Simulation summary

According to PET-MAD-S 1.6 (machine-learned potential), La₂C₂N₄ClF (space group Pm) has a unit cell volume of 153.2 Å³, a number of formula units Z of 1 and a volume per atom of 15.32 Å³.
At the HSE06 level, KBeSb (space group P6₃/mmc) shows a unit-cell volume (Z = 2) of 166.2 Å³ and a volume per atom of 27.70 Å³.
At the HSE06 level, BiTaO₄ (space group I4₁/amd) shows a conventional cell volume (24 atoms) of 377.3 Å³ and a volume per atom of 15.72 Å³.
According to r2SCAN, Au₅Zn (space group Cmmm) has a unit-cell volume (Z = 2) of 203.8 Å³.
At the PET-OMAD-S (machine-learned potential) level, Sc₃SnO (space group Pm3̄m) shows a unit cell volume (Z = 1) of 84.12 Å³ and a volume per atom of 16.82 Å³.
At the r2SCAN+rVV10 level, Te₂S₅ (space group P4₂/nmc) shows a unit-cell volume of 323.3 Å³ and a number of atoms in the cell of 14.
At the PBEsol level, Cd₂ZnSTe₂ (space group I4̄m2) shows a unit-cell volume (Z = 2) of 344.8 Å³ and a volume per atom of 28.74 Å³.
According to AM05, ScTa3 (space group Fm-3m) has a unit cell volume of 293.9 Å³ and a number of formula units Z of 4.
At the PBEsol level, YIn₂Hf₃C₅N (space group P1) shows a volume of the unit cell of 159.8 Å³ and a number of atoms in the cell of 12.
According to SevenNet-0 (machine-learned potential), Cd2WMoN4 (space group P-6m2) (remark: doubtful: it relaxed to a cell whose proportions differ from the given one's by over 8%) has a unit cell volume (8 atoms) of 94.71 Å³.
According to r2SCAN, Zr2Ta3Fe (space group R-3m) has a unit-cell volume (hexagonal axes, 18 atoms) of 337.3 Å³.
At the r2SCAN+D3(BJ)-ATM level, GaAlS₃ (space group Cc) shows a volume of the unit cell of 430.3 Å³ and a number of atoms in the cell of 20.